Calculated properties

At the r2SCAN+rVV10 level, LaTe2 (Pma2) shows a position of the reflectivity dip of 550 nm and a reflectivity at the dip of 31 %.

According to r2SCAN, Mg2CuGa (Cmcm) has a position of the reflectivity dip of 610 nm and a reflectivity at the dip of 65 %.

At the r2SCAN level, Zn6AgCu (P-6m2) shows a position of the reflectivity dip of 690 nm and a reflectivity at the dip of 41 %.

According to r2SCAN, Mg2SrBa (P4/mmm) has a position of the reflectivity dip of 650 nm and a reflectivity at the dip of 49 %.

At the r2SCAN level, CsCl-type NpAs (Pm-3m) shows a position of the reflectivity dip of 390 nm and a reflectivity at the dip of 39 %.

According to r2SCAN, Sc3SbSe2 (C2/c) has a position of the reflectivity dip of 720 nm and a reflectivity at the dip of 24 %.

At the r2SCAN level, PtMgBa (Pnma) shows a position of the reflectivity dip of 460 nm and a reflectivity at the dip of 34 %.

At the r2SCAN+rVV10 level, InLa3Se2 (Immm) shows a position of the reflectivity dip of 390 nm and a reflectivity at the dip of 22 %.

According to r2SCAN, Os2SrP2 (I4/mmm) has a position of the reflectivity dip of 540 nm and a reflectivity at the dip of 32 %.

According to r2SCAN, SnPd6Ta (P4/mmm) has a position of the reflectivity dip of 600 nm and a reflectivity at the dip of 58 %.

At the r2SCAN+rVV10 level, thorium monoselenide (Fm-3m) shows a position of the reflectivity dip of 440 nm and a reflectivity at the dip of 20 %.

At the r2SCAN level, In3La2Si (Pmm2) shows a position of the reflectivity dip of 530 nm and a reflectivity at the dip of 44 %.

According to r2SCAN, InZnV4C2 (P-6m2) has a position of the reflectivity dip of 670 nm and a reflectivity at the dip of 51 %.

At the r2SCAN level, Nb2SnAgS4 (P-3m1) shows a position of the reflectivity dip of 550 nm and a reflectivity at the dip of 32 %.

At the r2SCAN level, MnPt6In (P4/mmm) shows a position of the reflectivity dip of 640 nm and a reflectivity at the dip of 59 %.

At the r2SCAN level, LaGeSi (Imma) shows a position of the reflectivity dip of 460 nm and a reflectivity at the dip of 46 %.